Calculated properties

SrLaNi4 in F-43m, No. 216 was studied in r²SCAN, where its Sr-4d N(EF) per eV per Sr atom equals 0.28, its La-5d N(EF) per eV per La atom equals 0.55, its La-4f N(EF) per eV per La atom equals 0.053 and its Ni-3d N(EF) per eV per Ni atom equals 0.77.

HfNiRhSn in F-43m, No. 216 was studied in r²SCAN, where its wavelength of the reflectance dip equals 710 nm and its reflectance R(λ_dip) equals 39 %.

Within PET-OMat-S (machine-learned potential), CuAl2AsTe2 in I-4m2, No. 119 is found to have a G_VRH of 28.00 GPa, a Young's modulus E in the Hill approximation of 72.05 GPa, an elastic stiffness coefficient c11 of 100.6 GPa, an elastic stiffness coefficient c12 of 25.84 GPa, an elastic stiffness coefficient c13 of 43.33 GPa and an elastic stiffness coefficient c33 of 80.41 GPa.

Within r²SCAN, La6Pd6P17 in I-43m, No. 217 is found to have a Bader volume averaged over La sites of 21.9 Å^3, a Bader volume averaged over Pd sites of 19.4 Å^3 and a Bader volume averaged over P sites of 19.2 Å^3.

SrTi3O7 in P21/m (+2% uniaxial strain along [100]) was studied in r²SCAN, where its longest O–neighbour distance in the first coordination sphere equals 2.417 Å and its strain averaged over the two transverse directions equals -0.534 %.

Within r²SCAN+rVV10 with HSE06 band edges, 1L-PbI2/1L-ZrNI (remark: this method failed a lab check: barrier for holes) is found to have a valence band step from PbI2 to ZrNI of 1.424 eV.

Co(SO4)2 in P1, No. 1 was studied in r²SCAN+U, where its shear modulus G equals 16.8 GPa, its modulus of elasticity in tension equals 42.9 GPa, its Poisson's ratio ν equals 0.27, its density ρ equals 2.81 g/cm3, its bulk modulus B equals 30.6 GPa and its A^U equals 1.1.

Within r²SCAN, Dy2Mo3Si4 in P2_1/c, No. 14 is found to have an elastic constant C46 of 3.1 GPa.

Within r²SCAN+rVV10, C11H13NO3 in P-1, No. 2 is found to have a formation energy from the elements of -0.31 eV/atom.

Within AM05, Y2IrSi in Amm2, No. 38 is found to have a density of states within about 0.2 eV of the Fermi energy of 0.715 states/eV per atom and an average Fermi velocity of 3.033 10⁵ m/s.

MnAm6Ge2S14 in P3, No. 143 was studied in r²SCAN, where its net spin moment equals 1.78 μ_B/atom.

Within r²SCAN, Y4Al4O11 in P1, No. 1 (remark: without LO-TO splitting) is found to have an ω_max(Γ) of 730 cm^-1.